Calculated properties

crystal, symmetry, functional, remark, result
sodium iron oxide (NaFe2O4), #2, DFT-r2SCAN, -, unit cell volume 82.53 Å³; number of atoms in the cell 7
HfGeTe4, Cmc21, r2SCAN+rVV10, -, cell volume V (Z = 4) 711.8 Å³; volume per atom 29.66 Å³
MgZnAsI, P3m1, PBE+D3(BJ), -, unit cell volume (4 atoms) 113.8 Å³
hafnium disilicide, #180, PET-OMAD-S (machine-learned potential), -, volume of the unit cell (Z = 3) 142.3 Å³
Ta2Al intermetallic, #69, r2SCAN+SOC, -, unit-cell volume (Z = 4) 206.1 Å³; volume per atom 17.17 Å³
SnGe3S4, Cmmm, PET-OMat-S (machine-learned potential), -, unit cell volume 341.5 Å³; number of atoms in the cell 16
lithium silver gallium selenide (LiAgGa2Se4), #82, DFT-r2SCAN, -, cell volume (Z = 2) 385.9 Å³; volume per atom 24.12 Å³
RbO3Cl, R3m, PBE+D3, doubtful: it relaxed to a cell whose proportions differ from the given one's by over 8%, "cell volume (hexagonal axes, Z = 3) 264.0 Å³; volume per atom 17.60 Å³"
ZrV2Ge2, P4/mbm, DFT-r2SCAN, -, unit cell volume 157.4 Å³; number of atoms in the cell 10
NaSrZrBiO6, #216, DFT-r2SCAN, -, conventional cell volume (Z = 4) 564.8 Å³
CsLiHf2S5, Cm, r2SCAN+rVV10, -, volume of the conventional unit cell (36 atoms) 992.2 Å³
B6N5As, Amm2, GFN1-xTB (tight binding), -, unit cell volume 229.7 Å³; number of formula units Z 2; volume per atom 9.572 Å³
uranyl chloride, #166, HSE06+D3(BJ), -, "cell volume V (hexagonal axes, Z = 3) 288.8 Å³"
ScInAl2N4, P2/m, DFT-PBEsol, -, unit cell volume 80.50 Å³; number of atoms in the cell 8
B4N3P, #25, DFT-PBEsol, -, cell volume 57.50 Å³; number of atoms in the cell 8; volume per atom 7.187 Å³
CsKPdC2, P3m1, DFT-r2SCAN, -, cell volume (Z = 1) 135.2 Å³
SrMgAsBr, P4/nmm, optB88-vdW, -, volume of the unit cell (Z = 2) 218.4 Å³
ordered NbAs0.375P0.625, #8, DFT-r2SCAN, -, volume of the conventional unit cell (32 atoms) 530.1 Å³; volume per atom 16.57 Å³
Ti2Cu12AlNi intermetallic, #42, DFT-PBEsol, -, unit cell volume 767.5 Å³; number of formula units Z 4
2H-YCuO2, #194, DFT-HSE06, -, unit cell volume 122.6 Å³; number of formula units Z 2
zirconium sulfide (Zr2S5), #12, r2SCAN+rVV10, -, conventional cell volume 641.8 Å³; number of formula units Z 4
Cs2CrI2Cl2, Cmce, r2SCAN+U+rVV10, -, volume of the unit cell (28 atoms) 1033 Å³
LiIr3, Imm2, DFT-r2SCAN, -, cell volume V (Z = 2) 108.7 Å³; volume per atom 13.59 Å³
Cs2Rb3AgAu4 intermetallic, #166, r2SCAN+rVV10, -, "cell volume V (hexagonal axes, Z = 3) 1051 Å³"
CaV2O6, C2/m, r2SCAN+rVV10, -, unit-cell volume 242.3 Å³; number of atoms in the cell 18; volume per atom 13.46 Å³
cobalt(III) chloride, #12, r2SCAN+rVV10, -, unit cell volume (16 atoms) 319.8 Å³
Mn2Zn5, C2/c, DFT-r2SCAN, -, unit cell volume (Z = 4) 395.6 Å³
LiZnGaSe3, Cm, r2SCAN+rVV10, -, unit cell volume (12 atoms) 272.6 Å³; volume per atom 22.72 Å³
Ta5Mn4Fe intermetallic, #123, PET-OMat-S (machine-learned potential), -, volume of the unit cell 143.4 Å³; number of formula units Z 1
ordered Ga0.75Al0.25Sb, #8, DFT-PBEsol, -, unit cell volume 460.0 Å³; number of atoms in the cell 16; volume per atom 28.75 Å³
cesium potassium iron bromide (CsKFeBr4), #2, r2SCAN+U+rVV10, -, unit cell volume (14 atoms) 481.7 Å³; volume per atom 34.41 Å³
rock-salt SnTe, Fm-3m, DFT-PBEsol, -, cell volume V 248.1 Å³; number of formula units Z 4